Q: What does DFT (r2SCAN) give for TmAgSn2Te4 (Cmmm)?
A: The crystal density is 6.99 g cm⁻³ and the formation energy with respect to competing phases is 41 meV/atom.

Q: What does PBE+U give for rock-salt zinc monoxide (Fm-3m, No. 225)?
A: The energy difference ΔE with respect to the wurtzite phase is 138.9 meV/atom.